| Formula | Space group | Functional | Remark | Heat of formation [eV/atom] |
|---|---|---|---|---|
| Hg6S4SeTe | P3m1, trigonal | LDA | doubtful: it includes the strain energy of another functional's geometry | -0.21 |
| PtIr4Al5 | P4/m, tetragonal | LDA | doubtful: it includes the strain energy of another functional's geometry | -0.94 |
| Sr4IrSn8 | Pmm2 | r2SCAN | - | -0.48 |
| NiSn4 | Fddd, orthorhombic | r2SCAN | - | 0.02 |